First-principles data

With HSE06 hybrid DFT, we obtain for Ag2GaBO4 (space group I-4) a conventional cell volume (Z = 2) of 180.8 Å³. Calculations on TaNb3P2N2 (space group Pm) with PET-OMat-S (machine-learned potential) yield a unit cell volume of 110.1 Å³ and a number of formula units Z of 1. Calculations on chalcopyrite zinc silicon arsenide with PET-OMAD-S (machine-learned potential) yield a unit cell volume (16 atoms) of 342.2 Å³. With r2SCAN meta-GGA, we obtain for orthorhombic GdLa3O4Cl4 (space group Pmm2, no. 25) a unit-cell volume of 229.3 Å³ and a number of atoms in the cell of 12.